1. SiGeC2 [Cm]: DFT (PBEsol) cell volume V 532.4 Å³, number of formula units Z 12, volume per atom 11.09 Å³
2. Tl2BiInS4 [R-3m]: DFT (r2SCAN) cell volume V (hexagonal axes) 618.2 Å³, number of atoms in the cell 24